First-principles data

When InSb-IV (Cmcm) is calculated with PBEsol+SOC, the unscreened plasma energy ħω_pl is 5.8 eV, the RMS Fermi speed is 1.00 ×10⁶ m/s, the density of states at the Fermi level for both spins is 0.35 per eV per atom, the λ is 0.61, the electron–phonon transport coupling constant λ_tr is 0.62 and the λ_tr-weighted median phonon energy is 7.8 meV.
We ran r2SCAN on orthorhombic CaLaAg4 (Imm2, No. 44) and found that its nearest-neighbour spacing d(Ag–Ag) is 2.76 Å, its d_NN(La–Ag) is 3.24 Å and its d_NN(Ca–Ag) is 3.25 Å.
When orthorhombic PdNO2Cl6 (Cmmm, No. 65) (under 1.5 GPa pressure) is calculated with HSE06+D3(BJ), the lowest zone-center optical phonon frequency (negative if imaginary) is -140.2 cm^-1.
When U2(C2O4)F6·2H2O (C2/c) is calculated with r2SCAN+U, the C46 is 4.8 GPa.
When PdAuIn4 (P4/mmm) is calculated with r2SCAN (remark: metallic, and in good metals electrons carry most of the heat), the electron thermal conductivity k_e at 300 K (WF law) is 110 W m⁻¹ K⁻¹, the Pugh's ductility index (B/G) is 3.00, the longitudinal wave speed c_L is 3.55 km/s, the speed of sound (transverse waves) is 1.70 km/s, the Debye velocity is 1.92 km/s, the θ_D is 202 K and the minimum lattice thermal conductivity is 0.48 W m⁻¹ K⁻¹.
We ran HSE06 on an Yb_Zr center in a-ZrO (atomic ratio Zr:O = 33.3:66.7) (remark: this method missed its lab check; a learned potential made the glass; often inside a band) and found that its 1σ site-to-site variation in the vertical trap level above E_V, charge state change -1 to -2 is 0.22 eV.
We ran r2SCAN+rVV10 on a-Ge–Te–Se (49 at.% Ge, 33 at.% Te and 18 at.% Se) (remark: a learned potential made the glass; this method failed its lab check; its conductivities tend to be low) and found that its κ_AF at 300 K is 0.181 W m⁻¹ K⁻¹ and its 300 K thermal diffusivity is 0.131 mm²/s.
We ran GAM on orthorhombic In3Al2N4As (Imm2, No. 44) and found that its volume per atom is 16.2 A^3/atom.